Computed values

Q: What does DFT-PBE give for MoP (P6₃/mmc, #194)?
A: The volume of the conventional unit cell (4 atoms) is 58.10 Å³ and the volume per atom is 14.52 Å³.